Simulation summary

rhombohedral Nb3Sb2 (space group R-3m, #166) by MACE-MPA-0 (machine-learned potential) → E_f -0.15 eV atom⁻¹